Calculated properties

1. CsLiZnTe2 [I-4m2]: r²SCAN+rVV10 density ρ 4.98 g/cm³, energy relative to the most stable decomposition products -39 meV atom⁻¹, cohesive energy 2.87 eV/atom